DFT results

Task: estimate the r2SCAN shifted to the HSE06 gap result for Ba1 Pd2 S4 Sn1 (C2, No. 5).
Answer: onset of direct absorption at 10 per μm 1.75 eV and efficiency of an ideal solar cell 0.5 μm thick by direct absorption 19.3 %

Q: What does r2SCAN+rVV10 shifted to the HSE06 gap give for Br3 Cl1 K4 (Pm-3m, No. 221)?
A: The onset of direct absorption at 10 per μm is 6.60 eV, the direct absorption at 589 nm is 0.00 per μm and the efficiency of an ideal solar cell 0.5 μm thick by direct absorption is 0.0 %.

Q: What does r2SCAN shifted to the HSE06 gap give for Cs2 H6 Na1 Sc1 (Fm-3m, No. 225)?
A: The onset of direct absorption at 10 per μm is 4.37 eV, the direct absorption at 589 nm is 0.00 per μm and the efficiency of an ideal solar cell 0.5 μm thick by direct absorption is 0.0 %.

Q: What does r2SCAN+U shifted to the HSE06 gap give for K2 N6 Ni1 O12 Sr1 (Fm-3, No. 202)?
A: The onset of direct absorption at 10 per μm is 5.25 eV, the direct absorption at 589 nm is 0.00 per μm and the efficiency of an ideal solar cell 0.5 μm thick by direct absorption is 0.1 %.

Q: What does r2SCAN shifted to the HSE06 gap give for I1 K2 O6 Pr1 (Fm-3m, No. 225)?
A: The onset of direct absorption at 10 per μm is 5.88 eV, the direct absorption at 589 nm is 0.00 per μm and the efficiency of an ideal solar cell 0.5 μm thick by direct absorption is 0.0 %.

Q: What does r2SCAN+rVV10 shifted to the HSE06 gap give for Fr2LuAgBr6 (Fm-3m)?
A: The onset of direct absorption at 10 per μm is 5.21 eV, the direct absorption at 589 nm is 0.00 per μm and the efficiency of an ideal solar cell 0.5 μm thick by direct absorption is 0.0 %.

Q: What does r2SCAN shifted to the HSE06 gap give for C3 Ho2 O9 (I213, No. 199)?
A: The onset of direct absorption at 10 per μm is 8.10 eV, the direct absorption at 589 nm is 0.00 per μm and the efficiency of an ideal solar cell 0.5 μm thick by direct absorption is 0.0 %.

Task: estimate the r2SCAN shifted to the HSE06 gap result for F6 Ge1 Zn1 (Fm-3m, No. 225).
Answer: onset of direct absorption at 10 per μm 8.32 eV, direct absorption at 589 nm 0.00 per μm and efficiency of an ideal solar cell 0.5 μm thick by direct absorption 0.0 %

Q: What does r2SCAN+U shifted to the HSE06 gap give for F8 Fe1 Na6 (Immm, No. 71)?
A: The onset of direct absorption at 10 per μm is 8.07 eV, the direct absorption at 589 nm is 0.00 per μm and the efficiency of an ideal solar cell 0.5 μm thick by direct absorption is 0.0 %.